crystal & symmetry & system & functional & remark & result \\
\hline
In2Se2S & C2/m & interstitial H & HSE & The perfect crystal gains by a distortion that a defect or a carrier set off in another calculation, so it is probably unstable at 0 K, and these numbers are for the undistorted form & transition level above valence band (+1/-1) 1.86 eV; transition level below conduction band (+1/-1) 0.13 eV \\
ZrNbGe (zirconium niobium germanide) & Pnma, no. 62 & - & r²SCAN & - & interband ε2 (0.5 eV) 54; interband ε2 (0.75 eV) 46; interband ε2 (1 eV) 35; interband ε2 (1.25 eV) 32; interband ε2 (1.5 eV) 27; interband ε2 (2 eV) 21 \\
Tl5NdS4 (thallium neodymium sulfide) & C2/m, no. 12 & - & HSEsol & without LO-TO splitting & highest zone-center phonon 268 cm-1 \\
perovskite SmVO3 & - & - & PBEsol+DMFT & - & largest lasting moment of a d shell in the paramagnet 1.690 μB; largest instantaneous moment of a d shell 2.070 μB; mass enhancement of the quasiparticles 5.248 \\
PdNb2Se6 & C2/m & - & r²SCAN+D3(BJ) & - & volume 21.8 Å³/atom \\
Y2Te3 (yttrium telluride) & Immm, no. 71 & (103) slab & r²SCAN+rVV10 & - & surface energy 0.54 J/m2 \\
BaCu(CO3)F2 & P63/m, no. 176 & - & r²SCAN and HSE06 & - & highest polar longitudinal frequency 1524 cm-1 \\
Mg-Ti-Pt compound MgTiPt2 & P4/mmm, no. 123 & - & r²SCAN & the magnetic order is undecided & magnetic moment 0.00 μB/atom \\
ordered K1.5Na0.5SO4 & P-3m1, no. 164 & - & r²SCAN & - & static dielectric constant 7.4 \\
Hf-Al compound Hf3Al2 & P42/mnm, no. 136 & (211) slab & r²SCAN & - & surface energy 2.07 J/m2 \\
Pd4AgAl & P4/mmm & - & r²SCAN & metallic, and in good metals electrons carry most of the heat & bulk over shear modulus 3.05; longitudinal sound speed 4.71 km/s; transverse sound speed 2.25 km/s; mean sound speed 2.53 km/s; Debye temperature 306 K; minimum lattice thermal conductivity 0.84 W/(m K) \\
Hf-Ta-Nb compound HfTaNb3 & Cmcm, no. 63 & - & r²SCAN & - & mean Bader charge (Hf) 0.62 e; mean Bader charge (Ta) -0.13 e; mean Bader charge (Nb) -0.16 e \\
LaRhSb & P63/mmc & - & r²SCAN+rVV10 & - & electrons per atom (filled shells, Sb 5s) 1.4; band centre from the Fermi level (filled shells, Sb 5s) -9.57 eV; electrons per atom (filled shells, Sb 5p) 3.5; band centre from the Fermi level (filled shells, Sb 5p) -2.89 eV \\
V-W-Mo compound V3W4Mo4 & C2/m, no. 12 & - & r²SCAN & - & elastic constant (C46) -25.9 GPa \\
LaCoSi3 (lanthanum cobalt silicide) & Fmm2, no. 42 & - & PBEsol+DMFT & - & largest lasting moment of a d shell in the paramagnet 0.059 μB; largest instantaneous moment of a d shell 1.341 μB; mass enhancement of the quasiparticles 1.102 \\
Sc-Mg-Co compound Sc2MgCo & P4/mmm, no. 123 & - & r²SCAN & - & shear modulus 44.5 GPa; Young's modulus 109 GPa; Poisson ratio 0.22; density 3.64 g/cm³; hydrostatic bulk modulus 64.1 GPa; universal anisotropy index 0.77 \\
Y6FeI10 & P-1 & - & r²SCAN+rVV10 & - & calculated band gap 0.26 eV \\
2H-MoTe2 & - & tellurium-site fluorine (F_Te), in the growth regime where the defect forms most readily & r²SCAN+rVV10 with HSE06 band edges & - & formation energy with Fermi level at valence band top (charge +1) 1.15 eV; formation energy with Fermi level at valence band top (charge 0) 1.91 eV; formation energy with Fermi level at valence band top (charge -1) 3.19 eV \\
ordered In0.2Al0.8As0.4Sb0.6 & Cm, no. 8 & - & PET-OMAD-S+D3(BJ) (machine-learned potential) & - & shear modulus (Hill average) 27.06 GPa; Young's modulus (Hill average) 70.32 GPa; Poisson's ratio (Hill average) 0.299; Vickers hardness (empirical estimate) 4.086 GPa; longitudinal speed of sound in a polycrystal 4.516 km/s; transverse speed of sound in a polycrystal 2.417 km/s \\
PdCu on 3C-SiC(110) & - & - & r²SCAN & - & interface energy 0.93 J/m² \\
CuPtF6 (copper platinum fluoride) & R-3, no. 148 & +2% strain along the [0001] axis, no transverse cell relaxation & MS1 & - & density of states within about 0.2 eV of the Fermi level 0.608 states/eV per atom; spin polarisation near the Fermi level -100 %; largest spin moment on one atom 0.809 μB \\
AgIr3O8 (silver iridium oxide) & Immm, no. 71 & (100) slab & r²SCAN & - & work function 6.41 eV \\
Zn-Ga-Al compound Zn2Ga4Al5 & P-1, no. 2 & - & r²SCAN & - & resistivity times mean free path along worst axis 10.1 ×10⁻¹⁶ Ω m² \\
Zn3Al2S6 (zinc aluminum sulfide) & R3, no. 146 & electrons & r²SCAN+SOC & - & Seebeck coefficient at 900 K (doping 1e+18 per cm³) -491 μV/K; Seebeck coefficient at 900 K (doping 1e+19 per cm³) -300 μV/K; Seebeck coefficient at 900 K (doping 1e+20 per cm³) -167 μV/K \\